{"formula": "TiVB2", "sg": "No. 51", "xc": "r2SCAN meta-GGA", "phonon-limited resistivity at 300 K along the best direction in r2SCAN [μΩ cm]": 10.09, "ratio of the highest to the lowest resistivity by direction in r2SCAN": 2.53, "phonon-limited resistivity at 77 K by Ziman's formula in r2SCAN [μΩ cm]": 0.61, "rise of the phonon-limited resistivity with temperature at 300 K in r2SCAN [% per K]": 0.493, "Drude lifetime of the electrons at 300 K in r2SCAN [fs]": 16.6, "plasma energy in r2SCAN [eV]": 4.26}